DFT results

Compound & Space group & Functional & Remark & Magnetic moment per formula unit [μB] \\
\hline
Ce3Y4O12 & P-1 & r²SCAN & - & 0.00 \\
MnSe₂ & Pa-3, #205 & revPBE & other calculations of this phase find no net moment & 1.04 \\
SbSeBr & Pnma, #62 & r²SCAN+D4 & - & 0.00 \\
Ba₄YCu₃O₉ & Pm-3n, #223 & r²SCAN & - & 0.00 \\
ScVB₄ & P6/mmm, #191 & r²SCAN & - & 0.00 \\
Y₂Th₅O₁₃ & R3m, #160 & r²SCAN & - & 0.00 \\
Cs₂TlVOF₅ & I4mm, #107 & r²SCAN+U & - & 1.0 \\
Cr₂Ni₉As & P-1, #2 & r²SCAN & - & 0.00 \\
CsYZr₂O₆ & Cm, #8 & r²SCAN & - & 0.00 \\
TaNb₂C₃ & C2/m, #12 & r²SCAN & - & 0.00 \\
MnNiTiO₄ & Imma, #74 & LAK & not the ground state & 7.0 \\
LiV₂N₃ & Cmcm, #63 & r²SCAN & the magnetic order is undecided & 0.00 \\
Nd₃SbTe₂ & Immm, #71 & r²SCAN & 4f moments left out & 0.00 \\
Fe3Rh4In & Im-3m & r²SCAN & - & 13.34 \\
YCuSe2 & P3m1 & HSE06 & - & 0.00 \\
VCrAlC & R3m, #160 & r²SCAN & - & 0.00 \\